Calculated properties

c-boron monoarsenide, +0.8% uniaxial strain along [001] by PBEsol -> ρ 5.226 g/cc, average nearest-neighbor distance 2.068 angstrom, shortest As nearest-neighbour distance 2.068 angstrom, largest As–ligand distance in the first coordination shell 2.068 angstrom, mean strain normal to the load axis -0.160 %; vs expt.: unstrained BAs (zincblende, F-43m): density 5.22 g/cm³ (300 K)
Tl2Mo6Te3S3 (No. 174) by r2SCAN -> ρ 7.08 g/cc, formation energy with respect to competing phases 11 meV per atom, cohesive energy of the solid 4.34 eV per atom
Mg4Pt5ZnGe5 (No. 82) by r2SCAN -> ρ 9.17 g/cc, formation energy with respect to competing phases 37 meV per atom, cohesive energy of the solid 4.31 eV per atom, N(E_F) 0.43 per eV per atom
ReAsTe (No. 31), no spin by r2SCAN -> ρ 10.72 g/cc, cohesive energy of the solid 4.25 eV per atom
Nb2Ni2Be15 (No. 166) by r2SCAN -> ρ 4.22 g/cc, formation energy with respect to competing phases -3 meV per atom, cohesive energy of the solid 4.44 eV per atom, N(E_F) 0.30 per eV per atom
CuCrO4 (Cmcm) by r²SCAN+rVV10 -> ρ 4.36 g/cc, cohesive energy of the solid 4.68 eV per atom
V3BC2 (No. 63) by r2SCAN -> ρ 5.76 g/cc, formation energy with respect to competing phases 45 meV per atom, cohesive energy of the solid 6.57 eV per atom, N(E_F) 0.46 per eV per atom
LaLuBi2O6 (No. 146) by r²SCAN+D4 -> ρ 8.59 g/cc
Y5Sn3 (No. 193) by r2SCAN -> ρ 5.80 g/cc, formation energy with respect to competing phases -90 meV per atom, cohesive energy of the solid 4.66 eV per atom, N(E_F) 0.51 per eV per atom
Ti2PTe2 (R-3m) by r²SCAN+rVV10 -> ρ 5.73 g/cc, formation energy with respect to competing phases -11 meV per atom, cohesive energy of the solid 4.72 eV per atom, N(E_F) 0.40 per eV per atom
tripotassium orthovanadate (K3VO4) (No. 121) by r²SCAN+rVV10 -> ρ 2.66 g/cc, cohesive energy of the solid 4.73 eV per atom
tetragonal scheelite bismuth vanadium tetraoxide by r2SCAN -> ρ 7.06 g/cc, formation energy with respect to competing phases -62 meV per atom, cohesive energy of the solid 5.17 eV per atom; vs expt.: BiVO4 (pucherite, Pbcn): density 6.57 g/cm³
Sc5Zr5Si6 (No. 38) by r2SCAN -> ρ 4.60 g/cc, formation energy with respect to competing phases 13 meV per atom, cohesive energy of the solid 5.62 eV per atom, N(E_F) 0.38 per eV per atom
vanadium(IV) oxide (VO2) (No. 74) by r2SCAN -> ρ 4.20 g/cc, cohesive energy of the solid 6.05 eV per atom, N(E_F) 0.226 per eV per atom; vs expt.: VO2 (P21/c): density 4.65 g/cm³; VO2 (P21/c): cohesive energy 5.96 eV per atom (heats of formation)
LiPd4Zn3 (P4/mmm), no spin by r2SCAN -> ρ 9.55 g/cc, cohesive energy of the solid 3.37 eV per atom, N(E_F) 0.288 per eV per atom
Bi2Sn5I10 (No. 166) by r²SCAN+rVV10 -> ρ 5.55 g/cc, formation energy with respect to competing phases 13 meV per atom, cohesive energy of the solid 2.62 eV per atom
Ti3Pt3ZnSb2 (P3m1) by r2SCAN -> ρ 9.98 g/cc, cohesive energy of the solid 5.00 eV per atom
fluorite-type copper dialuminide by r2SCAN -> ρ 4.14 g/cc, formation energy with respect to competing phases -51 meV per atom, cohesive energy of the solid 3.90 eV per atom, N(E_F) 0.27 per eV per atom; vs expt.: CuAl2 (θ, I4/mcm): density 4.36 g/cm³
fluorite-type PtGa2 (No. 225), -1% biaxial strain in the (110) plane by PBEsol -> ρ 10.80 g/cc, average nearest-neighbor distance 2.551 angstrom, shortest Ga nearest-neighbour distance 2.551 angstrom, largest Ga–ligand distance in the first coordination shell 2.563 angstrom
FeOsTe4 (No. 10) by r2SCAN -> ρ 9.39 g/cc, formation energy with respect to competing phases 23 meV per atom, cohesive energy of the solid 3.74 eV per atom
VMo(BO3)2 (R-3) by r²SCAN+U -> ρ 4.59 g/cc, formation energy with respect to competing phases -1 meV per atom
CaPtGe (No. 109) by PBEsol -> ρ 7.89 g/cc, N(E_F) 0.49 per eV per atom
Pb2MgF6 (P-3m1) by r²SCAN+rVV10 -> ρ 7.94 g/cc, cohesive energy of the solid 4.46 eV per atom
ReAl6 (Cmcm) by r2SCAN -> ρ 5.15 g/cc, formation energy with respect to competing phases 15 meV per atom, cohesive energy of the solid 4.37 eV per atom, N(E_F) 0.20 per eV per atom; vs expt.: density 5.1 g/cm³ (X-ray)